Sr2Ca7Mg2 [C2/m, monoclinic] by r²SCAN -> Mg quadrupolar coupling constant C_Q (absolute value) 1.19 MHz, highest NQR transition frequency for Mg 0.341 MHz
2H-WSe2 [P6_3/mmc, hexagonal], Sc_W, optimal growth conditions for forming the defect by r²SCAN+rVV10 with HSE06 band edges (remark: further charges may be stable) -> formation energy for E_F in the middle of the band gap 2.07 eV
Ca4BiAsI2 [P2/m] by r²SCAN with spin–orbit coupling -> bandgap (r2SCAN, SOC included) 0.91 eV
CaSc2O4 [Fd-3m], Ca on Sc's site by r²SCAN with HSE06 band edges (remark: further charges may be stable) -> emission linewidth at 300 K for electron capture by the 0 charge state 0.62 eV